amorphous Nb0.9Zr0.1O2.45/4H-SiC heterojunction; dielectric-dependent PBE0 (remark: a learned potential made the glass); calculated insulator band gap 5.38 eV
amorphous Mg0.7Zr0.3O1.3/4H-SiC heterojunction; dielectric-dependent PBE0 (remark: a learned potential made the glass); calculated insulator band gap 5.959 eV
amorphous Si0.7Zr0.3O2 on GaN; dielectric-dependent PBE0 (remark: a learned potential made the glass); calculated insulator band gap 8.191 eV
amorphous HfO2/GaN heterojunction; dielectric-dependent PBE0 (remark: a learned potential made the glass); calculated insulator band gap 6.24 eV
amorphous P0.7Zr0.3O2.35/4H-SiC heterojunction; dielectric-dependent PBE0 (remark: a learned potential made the glass); calculated insulator band gap 8.22 eV
amorphous Y0.7Ti0.3O1.65 on GaN; dielectric-dependent PBE0 (remark: a learned potential made the glass); calculated insulator band gap 5.52 eV
amorphous Ba0.7La0.3O1.15/4H-SiC heterojunction; dielectric-dependent PBE0 (remark: a learned potential made the glass); calculated insulator band gap 4.19 eV
amorphous Nd0.6Sc0.4O1.09N0.27/GaN heterojunction; dielectric-dependent PBE0 (remark: a learned potential made the glass; 4f levels left out); calculated insulator band gap 3.653 eV
amorphous Ho0.8Ta0.2O1.7 on GaN; dielectric-dependent PBE0 (remark: a learned potential made the glass; 4f levels left out); calculated insulator band gap 5.861 eV
amorphous Sr0.9Zn0.1O0.86N0.1/single-layer WS2 heterojunction; dielectric-dependent PBE0 (remark: a learned potential made the glass; this method failed its lab check); calculated insulator band gap 3.103 eV
amorphous Zr0.7Zn0.3O1.7/4H-SiC heterojunction; dielectric-dependent PBE0 (remark: a learned potential made the glass); calculated insulator band gap 5.488 eV
amorphous MgSiO3/Si heterojunction; dielectric-dependent PBE0 (remark: a learned potential made the glass; this method failed its lab check); calculated insulator band gap 7.861 eV
amorphous AlDyO3 on GaN; dielectric-dependent PBE0 (remark: a learned potential made the glass; 4f levels left out); calculated insulator band gap 6.30 eV
amorphous Hf0.8P0.2O2.1/GaN heterojunction; dielectric-dependent PBE0 (remark: a learned potential made the glass); calculated insulator band gap 6.957 eV